Computed values

Crystal; Space group; Functional; Result
BaPd6Sn4; P-6m2, no. 187; r²SCAN; "E_hull 27 meV/atom; cohesion energy 4.21 eV/atom; electronic density of states at the Fermi level N(EF) 0.43 per eV per atom; Sommerfeld constant without mass enhancement 11.1 mJ/(mol K²); mass density 9.37 g/cc; formation energy with SOC -0.598 eV/atom"
La3Al2Sn4; C2/m, no. 12; r²SCAN; "E_hull 66 meV/atom; cohesion energy 4.19 eV/atom; electronic density of states at the Fermi level N(EF) 0.49 per eV per atom; Sommerfeld constant without mass enhancement 10.53 mJ/(mol K²); mass density 6.31 g/cc; formation energy with SOC -0.637 eV/atom"
RuPdIn2; P4/mmm, no. 123; r²SCAN; "E_hull 68 meV/atom; cohesion energy 4.12 eV/atom; electronic density of states at the Fermi level N(EF) 0.24 per eV per atom; Sommerfeld constant without mass enhancement 2.32 mJ/(mol K²); mass density 10.76 g/cc"
SrMg2Ir2B; P4/mmm, no. 123; r²SCAN; "E_hull 85 meV/atom; cohesion energy 4.70 eV/atom; electronic density of states at the Fermi level N(EF) 0.47 per eV per atom; Sommerfeld constant without mass enhancement 6.66 mJ/(mol K²); mass density 7.89 g/cc; formation energy with SOC -0.400 eV/atom"
Y6Ni2S; P21/c, no. 14; r²SCAN; "E_hull 48 meV/atom; cohesion energy 4.75 eV/atom; electronic density of states at the Fermi level N(EF) 0.86 per eV per atom; Sommerfeld constant without mass enhancement 18.27 mJ/(mol K²); mass density 4.97 g/cc"
Ta6Mo5Si; Immm, no. 71; r²SCAN; "E_hull 79 meV/atom; cohesion energy 6.94 eV/atom; electronic density of states at the Fermi level N(EF) 0.51 per eV per atom; Sommerfeld constant without mass enhancement 14.5 mJ/(mol K²); mass density 13.37 g/cc; formation energy with SOC -0.233 eV/atom"
MnTaSe4; P2/m, no. 10; r²SCAN+rVV10; "E_hull 26 meV/atom; cohesion energy 4.56 eV/atom; electronic density of states at the Fermi level N(EF) 0.33 per eV per atom; Sommerfeld constant without mass enhancement 4.74 mJ/(mol K²); mass density 6.77 g/cc; formation energy with SOC -0.791 eV/atom"
SrLaAgIn; F-43m; r²SCAN; "E_hull 54 meV/atom; cohesion energy 3.17 eV/atom; electronic density of states at the Fermi level N(EF) 0.82 per eV per atom; Sommerfeld constant without mass enhancement 7.76 mJ/(mol K²); mass density 6.13 g/cc"
Ba3Au2Sn7; Cmmm; r²SCAN; "E_hull 83 meV/atom; cohesion energy 3.53 eV/atom; electronic density of states at the Fermi level N(EF) 0.42 per eV per atom; Sommerfeld constant without mass enhancement 11.9 mJ/(mol K²); mass density 7.56 g/cc; formation energy with SOC -0.555 eV/atom"
V2CoB2; P4/mbm, no. 127; r²SCAN; "E_hull 42 meV/atom; cohesion energy 5.98 eV/atom; electronic density of states at the Fermi level N(EF) 0.36 per eV per atom; Sommerfeld constant without mass enhancement 4.25 mJ/(mol K²); mass density 6.51 g/cc"
Hf5ZrN3; C2/m, no. 12; r²SCAN; "E_hull 12 meV/atom; cohesion energy 7.12 eV/atom; electronic density of states at the Fermi level N(EF) 0.41 per eV per atom; Sommerfeld constant without mass enhancement 8.64 mJ/(mol K²); mass density 12.22 g/cc; formation energy with SOC -1.353 eV/atom"
ZrRh2Ir; P4/mmm, no. 123; r²SCAN; "E_hull 2 meV/atom; cohesion energy 6.69 eV/atom; electronic density of states at the Fermi level N(EF) 0.73 per eV per atom; Sommerfeld constant without mass enhancement 6.92 mJ/(mol K²); mass density 13.3 g/cc; formation energy with SOC -0.758 eV/atom"